DFT results

epsilon-Fe2N-type W2C | the bands' velocities (r²SCAN, with PBEsol's spin-orbit correction) | ωp (r2SCAN + SOC correction, if any) 4.50 eV
ScHf [P-6m2, no. 187] | the bands' velocities (r²SCAN, with PBEsol's spin-orbit correction) | ωp (r2SCAN + SOC correction, if any) 3.62 eV
Sc3IrAg2 [Cmmm, no. 65] | the bands' velocities (r²SCAN, with PBEsol's spin-orbit correction) | ωp (r2SCAN + SOC correction, if any) 4.02 eV